Calculated properties

At the DFT-r2SCAN level, monoclinic Cd<sub>4</sub>ZnBeTe<sub>6</sub> [Cm] shows a volume of the conventional unit cell (24 atoms) of 758.8 Å³. At the DFT-HSE06 level, cubic AlAuTi [F-43m] shows a volume of the conventional unit cell (Z = 4) of 221.9 Å³. At the PET-OMat-S (machine-learned potential) level, ThV<sub>2</sub>H<sub>2</sub> [P6/mmm] shows a volume of the conventional unit cell of 64.97 Å³ and a number of atoms in the cell of 5. According to DFT-r2SCAN, orthorhombic Sn<sub>8</sub>AuCo [C222] has a volume of the conventional unit cell of 474.2 Å³ and a number of atoms in the cell of 20. At the DFT-PBE level, orthorhombic InVO<sub>4</sub> (indium vanadate) [Cmmm] shows a volume of the conventional unit cell (12 atoms) of 139.5 Å³ and a volume per atom of 11.63 Å³. According to LAK, Bi2O2Se [I4/mmm] has a volume of the conventional unit cell of 197.2 Å³ and a number of formula units Z of 2. At the r2SCANh level, orthorhombic Ta<sub>5</sub>NaK<sub>4</sub>O<sub>15</sub> [Pmm2] shows a volume of the conventional unit cell of 627.0 Å³, a number of formula units Z of 2 and a volume per atom of 12.54 Å³. According to r2SCAN+rVV10, Na3TaO4 [P2/c] has a volume of the conventional unit cell (16 atoms) of 189.8 Å³.